Crystal & Symmetry & Case & Method & Remark & Result \\
\hline
cubic AuIr5S8 & F-43m & - & r2SCAN & - & crystal density 9.49 g/cc \\
BaAg2SiTe2Se2 & C2 & - & r2SCAN+rVV10 & - & principal EFG component Vzz at the Ag site -12.1 ×10²¹ V/m²; EFG asymmetry parameter η at the Ag site 0.39; principal EFG component Vzz at the Ba site -3.40 ×10²¹ V/m²; EFG asymmetry parameter η at the Ba site 0.47; Ba quadrupolar coupling magnitude 19.4 MHz; highest ν_NQR(Ba) 10.0 MHz \\
Dion–Jacobson LaO7RbTa2 & - & (0 0 1)-oriented surface & r2SCAN & may be polar & surface formation energy 1.31 J m⁻² \\
monoclinic Ba2Ge2Sn3 & C2/m & - & r2SCAN & - & number of 5p electrons per barium atom in filled states 6.0; centroid of the occupied Ba 5p PDOS (EF = 0) -13.94 eV; number of 5s electrons per tin atom in filled states 1.6; centroid of the occupied Sn 5s PDOS (EF = 0) -6.78 eV; number of 5p electrons per tin atom in filled states 2.8; centroid of the occupied Sn 5p PDOS (EF = 0) -2.42 eV \\
monoclinic Ru2Se3Te & Pm & - & r2SCAN+rVV10 & - & exfoliation energy 24.0 meV/Å^2; exfoliation energy 86 meV atom⁻¹; ΔV_vac across the monolayer 0.34 eV \\
rhombohedral Al6AuSi4Y2 & R-3m & (10-11)-oriented surface, Y termination above Al & r2SCAN & - & work function 3.70 eV \\
monoclinic As2Pd & C2/c & - & r2SCAN + spin-orbit coupling & - & energy separation of the spin-split valence bands 0.00 meV; spin-splitting coefficient αVB 0.00 eV Å; magnitude of the conduction-band spin splitting 0.00 meV; conduction-band spin-splitting constant α 0.00 eV Å \\
low-temperature GeS2 & Fdd2 & As-on-Ge substitution, site 8a at 0 0 0 & DD-RSH-CAM & - & (+/0) charge transition level above the VBM 2.25 eV; donor ionization energy (+/0) 2.12 eV; acceptor ionization energy (0/-) 2.61 eV; (0/-) charge transition level below the CBM 1.77 eV \\